First-principles data

## Sr2CN2ClBr in Cm
DFT-HSE06 results
lowest ω_opt(Γ) (< 0 if imaginary): 79.62 cm^-1